Calculated properties

| crystal | symmetry | functional | remark | result |
|---|---|---|---|---|
| Ba8 In1 Pd1 Pt2 | P2/m | DFT-r2SCAN | - | Ba 5p PDOS per atom integrated over occupied states 6.0; barycentre of the filled part of the Ba 5p band referenced to the Fermi energy -14.37 eV; Pd 4d PDOS per atom integrated over occupied states 9.7; barycentre of the filled part of the Pd 4d band referenced to the Fermi energy -2.86 eV; Pt 5d PDOS per atom integrated over occupied states 9.6; barycentre of the filled part of the Pt 5d band referenced to the Fermi energy -2.98 eV |
| CrTi2O5 | P-1 | PBEsol+DMFT at 600 K, paramagnetic | - | largest single-axis instantaneous local moment from dynamical mean-field theory 3.05 Bohr magnetons; maximum single-axis long-lived local moment of the paramagnetic phase from DMFT 2.91 Bohr magnetons; E<sub>g</sub> (DMFT, paramagnetic) 1.15 eV |
| Ni6 Rh1 W1 | I4/mmm | r²SCAN + SOC | - | spin part of the magnetisation 0.30 T |
| Ba6 Ca1 Sr10 | P-31m | DFT-r2SCAN | - | shortest Ba–Sr distance 4.05 Å; smallest strontium–strontium separation d<sub>min</sub> 4.19 Å; shortest Sr–Ca distance 4.47 Å |
| Al7 As6 P1 | R3m | DFT-r2SCAN | - | density 3.523 g/cm^3; average distance from each atom to its closest neighbor 2.438 Å; cell parameter a 3.995 Å; unit-cell edge length c 68.49 Å; average Al-site bond length (4 nearest neighbors) 2.446 Å |
| Hf2 Ni1 Pt5 | Pbam | DFT-r2SCAN | - | spectral reflectance R(λ) at 450 nm 58 %; spectral reflectance R(λ) at 550 nm 55 %; spectral reflectance R(λ) at 633 nm 59 %; spectral reflectance R(λ) at 650 nm 59 % |
| Ag2 Ba1 Cu1 F6 | P2<sub>1</sub>/c | DFT-r2SCAN | - | saturation magnetization 0.075 T |
| Ag2 Pt3 Ti1 | Cmmm | EAM (force field) | doubtful: it relaxed to a cell whose proportions differ from the given one's by over 8% | shear modulus (VRH average) 48.49 GPa; VRH Young's modulus 134.0 GPa; ν<sub>H</sub> 0.382; speed of sound (longitudinal, polycrystalline) 4.099 km s⁻¹; transverse wave speed c<sub>T</sub> in a polycrystalline solid 1.794 km s⁻¹; Debye temperature derived from elastic moduli 241.4 K |